Computed values

Th₂CF₂ in P-3m1 by r²SCAN+rVV10 → volume of the conventional unit cell 84.60 Å³, number of atoms in the cell 5, volume per atom 16.92 Å³
Al₂InGaO₆ in P-3m1 by LDA → volume of the conventional unit cell 100.1 Å³, number of formula units Z 1
rhombohedral MoS₂ by PET-OMAD-S+D3(BJ) (machine-learned potential) → volume of the conventional unit cell (hexagonal axes) 145.5 Å³, number of formula units Z 3
NaBiZnTe₃ in P2₁/m by r²SCAN+rVV10 → volume of the conventional unit cell (Z = 2) 383.5 Å³
KGdThTe6 in Imm2 by r²SCAN → volume of the conventional unit cell 654.1 Å³, number of formula units Z 2
K2PdS2 in Immm by PBEsol → volume of the conventional unit cell 234.4 Å³, number of atoms in the cell 10
CuGaS₂ in Ama2 by PBEsol → volume of the conventional unit cell (32 atoms) 587.8 Å³
SnGe in P3m1 by BLYP → volume of the conventional unit cell (6 atoms) 197.8 Å³
SrCaAu₂Sn₂ in P-3m1 by PBEsol → volume of the conventional unit cell 148.2 Å³, number of formula units Z 1
delta-AuSn in P6₃/mmc by HSE06 → volume of the conventional unit cell (Z = 2) 92.02 Å³
CsLaCd3Te5 in R3m by r²SCAN → volume of the conventional unit cell (hexagonal axes, Z = 3) 1158 Å³, volume per atom 38.61 Å³
BiRuFe2O6 in R3 by PBEsol (remark: not the ground state; doubtful: the run may have ended in a false, metastable or unconverged electronic or spin state) → volume of the conventional unit cell (hexagonal axes) 332.5 Å³, number of formula units Z 3, volume per atom 11.08 Å³
PdNi₂CoIn₂ in Cmmm by PET-OMat-S (machine-learned potential) → volume of the conventional unit cell 209.6 Å³, number of formula units Z 2, volume per atom 17.46 Å³
La₂GeTe in R-3m by r²SCAN → volume of the conventional unit cell (hexagonal axes) 396.5 Å³, number of formula units Z 3, volume per atom 33.04 Å³
AgAu5Si in P4/mmm by r²SCAN → volume of the conventional unit cell 122.9 Å³, number of formula units Z 1
RbAuI₂ in R-3m by r²SCAN+rVV10 → volume of the conventional unit cell (hexagonal axes, 12 atoms) 699.2 Å³
Mn₄GeS₈ in F222 by r²SCAN → volume of the conventional unit cell (52 atoms) 1051 Å³, volume per atom 20.22 Å³
WMoO6 in P4mm by WC → volume of the conventional unit cell (8 atoms) 112.2 Å³
AuIn₃As₂Se₂ in P-4m2 by PET-OMAD-S (machine-learned potential) → volume of the conventional unit cell (Z = 1) 221.7 Å³
Al8P7Sb in R3m by MACE-MPA-0 (machine-learned potential) → volume of the conventional unit cell (hexagonal axes) 1036 Å³, number of atoms in the cell 48, volume per atom 21.59 Å³
AuZn₃ in P-6m2 by WC → volume of the conventional unit cell (Z = 1) 59.16 Å³
Sn₁₃C in I-4m2 by r²SCAN → volume of the conventional unit cell (Z = 2) 901.2 Å³, volume per atom 32.19 Å³
Ca₂ReH₆ in Fm-3m by r²SCAN → volume of the conventional unit cell (Z = 4) 392.4 Å³
rhombohedral BiFeO₃ in R3c by PBE → volume of the conventional unit cell (hexagonal axes, 30 atoms) 385.0 Å³